{"formula": "Mo2SeTe3", "case": "neutral Te monovacancy (V_Te) (site 1 of 3) in a sheet, 36-atom host supercell", "xc": "DFT (PBEsol)", "height between the outermost atoms [Å]": 4.027, "mean outward shift of the defect site's first shell of neighbours [Å]": -0.016, "largest shift of a host atom [Å]": 0.226}